K5SrNbP4 (space group Cc, No. 9) by r2SCAN+rVV10 shifted to the HSE06 gap → calculated onset–gap separation (E_onset − E_gap) 0.12 eV, photon energy at which the direct absorption coefficient reaches 10 μm⁻¹ 2.40 eV, 589 nm absorption coefficient due to k-conserving transitions 1.6 per μm, ideal PCE at 0.5 μm absorber thickness (direct transitions only) 19.7 %
Co2Cu3In5 (space group P3m1, No. 156), pressure: 4 GPa by SevenNet-l3i5 (machine-learned potential) → volume per atom 17.3 Å^3/atom